Simulation summary

Q: What does DFT-PBEsol give for PbMgLa2O5 (Immm)?
A: The unit cell volume (18 atoms) is 268.4 Å³.

Q: What does DFT-r2SCAN give for TiIrSi2 (P21/m, no. 11)?
A: The unit cell volume (8 atoms) is 113.2 Å³.

Q: What does DFT-PBE give for Pd2GeSi (P21/m)?
A: The unit cell volume is 126.6 Å³, the number of atoms in the cell is 8 and the volume per atom is 15.83 Å³.

Q: What does DFT-r2SCAN give for KHfReO6 (P4/nmm, no. 129)?
A: The unit cell volume is 246.1 Å³ and the number of formula units Z is 2.

Task: estimate the DFT-PBEsol result for Pb3HfTi2S9 (Cmmm, no. 65).
Answer: unit cell volume (Z = 2) 671.8 Å³

Q: What does optB88-vdW give for Zn2GeSiSb4 (I-4, no. 82)?
A: The unit cell volume (16 atoms) is 472.7 Å³.

Q: What does PET-MAD-S 1.6 (machine-learned potential) give for ZnO (zinc oxide) (F-43m, no. 216)?
A: The unit cell volume is 94.31 Å³ and the number of atoms in the cell is 8.

Q: What does DFT-r2SCAN give for Y2Ge (Pnma, no. 62)?
A: The unit cell volume (Z = 4) is 311.8 Å³.

Q: What does vdW-DF-C09 give for GaAs (gallium arsenide)?
A: The unit cell volume (8 atoms) is 187.7 Å³.

Task: estimate the BLYP result for La2Rh (Pnnm, no. 58).
Answer: unit cell volume (6 atoms) 210.7 Å³ and volume per atom 35.12 Å³

Task: estimate the PET-OMat-S (machine-learned potential) result for KBr (Pm-3m).
Answer: unit cell volume (Z = 1) 66.01 Å³ and volume per atom 33.00 Å³

Task: estimate the rVV10 result for WPtS3Se (P3m1, no. 156).
Answer: unit cell volume 119.8 Å³ and number of formula units Z 1

Task: estimate the DFT-PBEsol result for ReCu4In (F-43m, no. 216).
Answer: unit cell volume (Z = 4) 314.6 Å³ and volume per atom 13.11 Å³

Task: estimate the optPBE-vdW result for Co4Al3Si (P4/mmm, no. 123).
Answer: unit cell volume 91.67 Å³ and number of formula units Z 1

Q: What does SCAN give for MgZnSe2 (P4/mmm, no. 123)?
A: The unit cell volume is 77.91 Å³, the number of formula units Z is 1 and the volume per atom is 19.48 Å³.

Q: What does HSEsol give for CaMgAu2Al (F222)?
A: The unit cell volume (20 atoms) is 417.7 Å³.

Task: estimate the r2SCAN+rVV10 result for Ga(HF2)F2 (P21/c, no. 14).
Answer: unit cell volume 125.9 Å³ and number of atoms in the cell 12

Task: estimate the PET-OMat-S (machine-learned potential) result for GaAl5N6 (P3m1, no. 156).
Answer: unit cell volume 129.8 Å³, number of atoms in the cell 12 and volume per atom 10.82 Å³

Task: estimate the DFT (LDA) result for SnC (tin carbide) (P3m1, no. 156).
Answer: unit cell volume 93.67 Å³ and number of atoms in the cell 6

Task: estimate the AM05 result for Sr2CaLaIr (P4/mmm, no. 123).
Answer: unit cell volume (5 atoms) 195.8 Å³

Q: What does DFT-r2SCAN give for RbK3S2 (Pn-3m, no. 224)?
A: The unit cell volume is 423.5 Å³, the number of formula units Z is 2 and the volume per atom is 35.29 Å³.

Q: What does PET-OMAD-S (machine-learned potential) give for YScIn2N4 (P2/m)?
A: The unit cell volume (Z = 1) is 101.0 Å³ and the volume per atom is 12.63 Å³.

Task: estimate the DFT (LDA) result for Nb4W3Mo2 (P-3m1, no. 164).
Answer: unit cell volume 143.4 Å³ and number of formula units Z 1

Q: What does SevenNet-l3i5 (machine-learned potential) give for V2Ni7 (C2/m)?
A: The unit cell volume (Z = 2) is 201.3 Å³.